Q: What does r2SCAN give for YCuSn in P6₃mc, #186 (partner: sapphire(0001))?
A: The Wad on α-Al2O3(0001) (r2SCAN) is 1.62 J/m2 and the W_adh/(2γ_film) on a sapphire(0001) substrate calculated with r²SCAN is 0.53.